DFT results

SmPt3Cu2 (space group P6/mmm) was studied in r2SCAN, where its unit cell volume equals 101.3 Å³ and its number of formula units Z equals 1.
Within r2SCAN, Pt3Ag5 (space group Cmmm) is found to have a unit cell volume (Z = 2) of 262.2 Å³ and a volume per atom of 16.39 Å³.
Within WC, HfSi5Ge6 (space group Cm) is found to have a unit cell volume (Z = 2) of 547.6 Å³.
B19 TiNi (space group Pmma) was studied in PBEsol (remark: doubtful: it relaxed to a cell whose proportions differ from the given one's by over 8%), where its unit cell volume equals 51.81 Å³ and its number of formula units Z equals 2.
In2GaAlO6 (space group Cm) was studied in LDA, where its unit cell volume equals 225.6 Å³ and its number of formula units Z equals 2.
Sr2SbNbO6 (space group Pmm2) was studied in rev-vdW-DF2, where its unit cell volume (10 atoms) equals 144.4 Å³.
Within PET-MAD-S 1.6 (machine-learned potential), CdZn5Se6 (space group P3m1) is found to have a unit cell volume of 284.7 Å³ and a number of formula units Z of 1.
Within r2SCAN+rVV10, ThNi3Al2 (space group Cmmm) is found to have a unit cell volume (Z = 2) of 183.1 Å³.
Within vdW-DF3-opt2, TaSe2 (space group P-6m2) is found to have a unit cell volume (Z = 4) of 259.9 Å³.
Within r2SCAN+rVV10, La2Yb2Te5 (space group Pnma) is found to have a unit cell volume of 1180 Å³ and a number of atoms in the cell of 36.
Within PBE, TiMoC (space group P3m1) is found to have a unit cell volume (3 atoms) of 37.92 Å³.
MgIn2SnP4 (space group I-42m) was studied in r2SCAN+rVV10, where its unit cell volume (16 atoms) equals 402.1 Å³.
Within r2SCAN, ordered MnAs0.5P0.5 (space group P-6m2) is found to have a unit cell volume (4 atoms) of 62.48 Å³.
YZn2Ge2 (space group Cmcm) was studied in PET-MAD-S 1.6 (machine-learned potential), where its unit cell volume equals 368.6 Å³ and its number of formula units Z equals 4.
Within EAM (force field), TiAgAl2 (space group P4/mmm) (remark: doubtful: it relaxed to a cell whose proportions differ from the given one's by over 8%) is found to have a unit cell volume of 69.04 Å³ and a number of atoms in the cell of 4.
TlSnCl3 (space group R-3) was studied in LDA, where its unit cell volume (hexagonal axes) equals 867.0 Å³ and its number of atoms in the cell equals 30.
IrPt2Ni2Si4 (space group P3m1) was studied in PBE, where its unit cell volume equals 136.4 Å³ and its number of atoms in the cell equals 9.
Within r2SCAN, Cs2PdAs2 (space group Cmcm) is found to have a unit cell volume (20 atoms) of 688.2 Å³.
Within PBE, CdHf5 (space group P-62m) is found to have a unit cell volume (Z = 1) of 133.7 Å³.
Y2ScIrGa3Sn2 (space group Amm2) was studied in PBEsol, where its unit cell volume equals 368.3 Å³ and its number of atoms in the cell equals 18.
NbAg (space group P4/nmm) was studied in LDA, where its unit cell volume (Z = 2) equals 66.32 Å³.
Cs6Au2IBr3 (space group C2/m) was studied in r2SCAN+rVV10, where its unit cell volume equals 1158 Å³ and its number of atoms in the cell equals 24.
Within MACE-MPA-0 (machine-learned potential), MgIn2SnO6 (space group P-6m2) is found to have a unit cell volume of 131.5 Å³ and a number of formula units Z of 1.
Ta2O2N (space group P63/m) was studied in r2SCAN, where its unit cell volume (60 atoms) equals 698.4 Å³.